{"formula": "D03 triiron aluminide", "case": "Sc incorporated on the Al sublattice, 1 in 8", "xc": "PBEsol+DMFT", "largest lasting moment of a d shell in the paramagnet [μB]": 2.313, "largest instantaneous moment of a d shell [μB]": 2.609}
{"formula": "orthorhombic Ca2LaPt2PdPb3", "sg": "Amm2, No. 38", "xc": "PBEsol+DMFT", "largest lasting moment of a d shell in the paramagnet [μB]": 0.018, "largest instantaneous moment of a d shell [μB]": 0.689, "mass enhancement of the quasiparticles": 1.002}
{"formula": "tetragonal BaVNiP2", "sg": "I-4m2, No. 119", "xc": "PBEsol+DMFT", "largest lasting moment of a d shell in the paramagnet [μB]": 0.754, "largest instantaneous moment of a d shell [μB]": 1.990, "mass enhancement of the quasiparticles": 1.687}
{"formula": "tetragonal Co4Pd3Pt", "sg": "I4/mmm, No. 139", "xc": "PBEsol+DMFT", "largest lasting moment of a d shell in the paramagnet [μB]": 1.802, "largest instantaneous moment of a d shell [μB]": 1.964}
{"formula": "CdSiP2", "sg": "I-42d", "case": "Fe substituting for Cd, 1 in 10", "xc": "PBEsol+DMFT", "largest lasting moment of a d shell in the paramagnet [μB]": 3.782, "largest instantaneous moment of a d shell [μB]": 3.827}
{"formula": "CrRu2ZnN", "sg": "P4/mmm", "xc": "PBEsol+DMFT", "largest lasting moment of a d shell in the paramagnet [μB]": 2.174, "largest instantaneous moment of a d shell [μB]": 2.787}
{"formula": "orthorhombic CoPdNi4", "sg": "Cmmm, No. 65", "case": "+2.25% biaxial strain in the (001) plane", "xc": "PBEsol+DMFT", "largest lasting moment of a d shell in the paramagnet [μB]": 1.689, "largest instantaneous moment of a d shell [μB]": 1.907}
{"formula": "tetragonal Co5PtCu", "sg": "I4mm, No. 107", "case": "+1.5% shear strain between [110] and [001]", "xc": "PBEsol+DMFT", "largest lasting moment of a d shell in the paramagnet [μB]": 1.139, "largest instantaneous moment of a d shell [μB]": 1.696, "mass enhancement of the quasiparticles": 2.701}
{"formula": "V2Fe3Sn3", "sg": "Pmmm", "case": "on the lattice of Mn2Fe3Sn3", "xc": "PBEsol+DMFT", "largest lasting moment of a d shell in the paramagnet [μB]": 1.744, "largest instantaneous moment of a d shell [μB]": 2.227, "mass enhancement of the quasiparticles": 3.591}
{"formula": "cubic LiScPdGe", "sg": "P-43m, No. 215", "xc": "PBEsol+DMFT", "largest lasting moment of a d shell in the paramagnet [μB]": 0.000, "largest instantaneous moment of a d shell [μB]": 0.775, "mass enhancement of the quasiparticles": 1.003}
{"formula": "rhombohedral CoCu6Al", "sg": "R-3m, No. 166", "xc": "PBEsol+DMFT", "largest lasting moment of a d shell in the paramagnet [μB]": 1.320, "largest instantaneous moment of a d shell [μB]": 1.699}
{"formula": "monoclinic MnAu8Cu2", "sg": "C2/m, No. 12", "case": "+0.75% biaxial strain in the (100) plane", "xc": "PBEsol+DMFT", "largest lasting moment of a d shell in the paramagnet [μB]": 3.856, "largest instantaneous moment of a d shell [μB]": 3.943}
{"formula": "tetragonal FePd2Ag", "sg": "P4/mmm, No. 123", "xc": "PBEsol+DMFT", "largest lasting moment of a d shell in the paramagnet [μB]": 2.851, "largest instantaneous moment of a d shell [μB]": 2.984}
{"formula": "tetragonal Pd3FeZn2", "sg": "P4/mmm, No. 123", "case": "on the lattice of Pd3FeCu2", "xc": "PBEsol+DMFT", "largest lasting moment of a d shell in the paramagnet [μB]": 2.797, "largest instantaneous moment of a d shell [μB]": 2.883}
{"formula": "tetragonal Co3CuAg4", "sg": "P4/mmm, No. 123", "xc": "PBEsol+DMFT", "largest lasting moment of a d shell in the paramagnet [μB]": 1.716, "largest instantaneous moment of a d shell [μB]": 1.889}
{"formula": "Fe2Pd2NiPt5", "sg": "P1", "xc": "PBEsol+DMFT", "largest lasting moment of a d shell in the paramagnet [μB]": 2.874, "largest instantaneous moment of a d shell [μB]": 3.025}
{"formula": "hexagonal Ti2V2AlN3", "sg": "P63/mmc, No. 194", "xc": "PBEsol+DMFT", "largest lasting moment of a d shell in the paramagnet [μB]": 0.417, "largest instantaneous moment of a d shell [μB]": 1.892}
{"formula": "FePtPdNi", "sg": "R3m", "case": "(11-20) surface, 4.0 Å film", "xc": "PBEsol+DMFT", "largest lasting moment of a d shell in the paramagnet [μB]": 2.912, "largest instantaneous moment of a d shell [μB]": 3.026}
{"formula": "cubic PdNiSb", "sg": "F-43m, No. 216", "xc": "PBEsol+DMFT", "largest lasting moment of a d shell in the paramagnet [μB]": 0.082, "largest instantaneous moment of a d shell [μB]": 0.967}
{"formula": "cubic CoPtPdCu", "sg": "F-43m, No. 216", "xc": "PBEsol+DMFT", "largest lasting moment of a d shell in the paramagnet [μB]": 1.936, "largest instantaneous moment of a d shell [μB]": 2.046}
{"formula": "hexagonal TiTa2AlC2", "sg": "P63/mmc, No. 194", "xc": "PBEsol+DMFT", "largest lasting moment of a d shell in the paramagnet [μB]": 0.000, "largest instantaneous moment of a d shell [μB]": 1.519, "mass enhancement of the quasiparticles": 1.017}
{"formula": "cubic HfFeRhAl", "sg": "F-43m, No. 216", "case": "(110) slab, 4.3 Å film", "xc": "PBEsol+DMFT", "largest lasting moment of a d shell in the paramagnet [μB]": 1.022, "largest instantaneous moment of a d shell [μB]": 1.955, "mass enhancement of the quasiparticles": 2.023}
{"formula": "orthorhombic MnCoGe", "sg": "Pnma, No. 62", "case": "+1.12% shear strain between [100] and [001]", "xc": "PBEsol+DMFT", "largest lasting moment of a d shell in the paramagnet [μB]": 2.975, "largest instantaneous moment of a d shell [μB]": 3.259}
{"formula": "tetragonal LaNiO2", "sg": "P4/mmm, No. 123", "case": "+2.4% uniaxial strain along [001], other dimensions held", "xc": "PBEsol+DMFT", "largest lasting moment of a d shell in the paramagnet [μB]": 0.794, "largest instantaneous moment of a d shell [μB]": 1.085}
{"formula": "monoclinic CoInPd4", "sg": "Pm, No. 6", "xc": "PBEsol+DMFT", "largest lasting moment of a d shell in the paramagnet [μB]": 1.875, "largest instantaneous moment of a d shell [μB]": 1.974}
{"formula": "tetragonal Ca2Cu3NiAs4", "sg": "P-4m2, No. 115", "xc": "PBEsol+DMFT", "largest lasting moment of a d shell in the paramagnet [μB]": 0.148, "largest instantaneous moment of a d shell [μB]": 0.975}
{"formula": "Fe5SnAl4", "sg": "P4/mmm", "xc": "PBEsol+DMFT", "largest lasting moment of a d shell in the paramagnet [μB]": 0.633, "largest instantaneous moment of a d shell [μB]": 1.754, "mass enhancement of the quasiparticles": 1.709}
{"formula": "orthorhombic LiFeO3", "sg": "Pnna, No. 52", "case": "(100) slab, 7.1 Å film", "xc": "PBEsol+DMFT", "remark": "not the ground state", "largest lasting moment of a d shell in the paramagnet [μB]": 2.837, "largest instantaneous moment of a d shell [μB]": 3.095}
{"formula": "rhombohedral MnFeNi2", "sg": "R3m, No. 160", "case": "(11-20) slab, 3.7 Å film", "xc": "PBEsol+DMFT", "largest lasting moment of a d shell in the paramagnet [μB]": 3.925, "largest instantaneous moment of a d shell [μB]": 4.010}
{"formula": "tetragonal Co4PdAl5", "sg": "P4/mmm, No. 123", "xc": "PBEsol+DMFT", "largest lasting moment of a d shell in the paramagnet [μB]": 0.150, "largest instantaneous moment of a d shell [μB]": 1.323, "mass enhancement of the quasiparticles": 1.314}
{"formula": "tetragonal CoAg2Cu", "sg": "P4/mmm, No. 123", "case": "on the lattice of CoPt2Cu", "xc": "PBEsol+DMFT", "largest lasting moment of a d shell in the paramagnet [μB]": 1.611, "largest instantaneous moment of a d shell [μB]": 1.833}
{"formula": "triclinic Sr2Ni2As2N", "sg": "P-1, No. 2", "xc": "PBEsol+DMFT", "largest lasting moment of a d shell in the paramagnet [μB]": 0.098, "largest instantaneous moment of a d shell [μB]": 1.083, "mass enhancement of the quasiparticles": 1.241}